ScAl7N8 (Cm), Al on N's site, site 4b at 0.03 0.26 0.18, in the growth that favours it most
functional: r2SCAN with HSE06 band edges
remark: further charges may be stable
formation energy with Fermi level in mid gap: 5.22 eV

silver zinc aluminum selenide (AgZn2AlSe4) (I-42m), substitutional lithium on the zinc site, in the growth limit that most favours this defect
functional: r2SCAN with HSE06 band edges
remark: further charges may be stable
formation energy with Fermi level in mid gap: 0.03 eV

InAsS3 (Cmc21), As vacancy, in the growth that favours it most
functional: r2SCAN+rVV10 with HSE06 band edges
remark: further charges may be stable
formation energy with Fermi level in mid gap: 0.42 eV

CaMgSi2O6 (C2/c), substitutional aluminum on the magnesium site, in the growth limit that most favours this defect
functional: r2SCAN with HSE06 band edges
formation energy with Fermi level in mid gap: -0.64 eV

Cu3PSe4 (Pmn21), Mg on Cu's site, site 2a at 0 0.15 0, in the growth that favours it most
functional: r2SCAN with HSE06 band edges
remark: further charges may be stable
formation energy with Fermi level in mid gap: 1.05 eV

Tb3CuSiSe7 (P6_3), substitutional samarium on the terbium site, in the growth limit that most favours this defect
functional: r2SCAN with HSE06 band edges
formation energy with Fermi level in mid gap: 0.02 eV

gallium aluminum antimonide (Ga7AlSb8) (F-43m), substitutional magnesium on the aluminum site, in the growth limit that most favours this defect
functional: r2SCAN+rVV10 with HSE06 band edges
formation energy with Fermi level in mid gap: 0.37 eV

Zn8Se7S (F-43m), substitutional fluorine on the selenium site, 24g site at (0.5, 0.25, 0.25), under growth conditions most favorable to the defect
functional: r2SCAN with HSE06 band edges
formation energy with Fermi level in mid gap: 1.09 eV